First-principles data

Q: What does GGA-PBE give for intermetallic CoPt2Cu in I-4m2, #119 (remark: another spin order may be lower)?
A: The magnetic moment is 2.44 μB/formula unit.

Task: estimate the r²SCAN result for intermetallic Ca2Pd3 in Immm, #71.
Answer: magnetic moment per formula unit 0.00 μB

Q: What does HSE give for ZnBeTe2 (zinc beryllium telluride) in I-42d, #122?
A: The magnetic moment is 0.00 μB per formula unit.

Q: What does r2SCAN+U give for Lu2MgCrO6 (lutetium magnesium chromium oxide) in P-1, #2?
A: The total spin moment is 0.00 μB/formula unit.

Q: What does HSE give for TlIn(BO3)2 in R-3, #148?
A: The magnetic moment is 0.00 μB per formula unit.

Task: estimate the r²SCAN result for LaZr9O20 (lanthanum zirconium oxide) in P1, #1.
Answer: net magnetic moment 1.00 μB per formula unit

Q: What does r2SCAN+rVV10 give for Cu2SO4 in Fddd?
A: The total magnetic moment is 0.00 μB/formula unit.

Task: estimate the r²SCAN result for RbPd2P2 (rubidium palladium phosphide) in Cmmm, #65.
Answer: magnetic moment 0.00 μB/formula unit